Simulation summary

[MACE-MPA-0 (machine-learned potential)] Hf3CrN4 (Pm-3m, No. 221): volume of the unit cell (8 atoms) = 89.17 Å³
[PET-OMat-S (machine-learned potential)] Ca6AlFeO2 (Fm-3m): unit cell volume (40 atoms) = 916.7 Å³
[DFT (PBEsol)] ordered Ge0.0625Si0.9375 (Amm2, No. 38): volume of the unit cell (32 atoms) = 649.1 Å³
[vdW-DF3-opt2] Ti2CuAl2 (I4mm, No. 107): unit-cell volume (Z = 2) = 148.8 Å³, volume per atom = 14.88 Å³
[vdW-DF-C09] RbAgO2 (Pmmm): volume of the unit cell = 66.60 Å³, number of formula units Z = 1
[PBE+D3(BJ)] wurtzite InP: cell volume V (4 atoms) = 103.1 Å³, volume per atom = 25.78 Å³
[r2SCAN+U] Ca2YFe4SbO12 (P-1, No. 2): conventional cell volume (Z = 4) = 982.4 Å³
[r2SCAN+rVV10] Nb2SeO6 (P-1, No. 2): unit-cell volume (36 atoms) = 484.9 Å³
[DFT (PBEsol)] BaRhGe3 (I4mm): volume of the unit cell = 206.4 Å³, number of atoms in the cell = 10, volume per atom = 20.64 Å³
[r2SCAN+rVV10] Rb2AgBSe4 (Cm, No. 8): conventional cell volume (Z = 2) = 477.1 Å³
[SevenNet-0 (machine-learned potential)] Cd5HgS4Se2 (P3m1, No. 156): unit cell volume = 331.7 Å³, number of atoms in the cell = 12
[r2SCAN+D4] phenacite (Be2SiO4): cell volume (hexagonal axes) = 1100 Å³, number of formula units Z = 18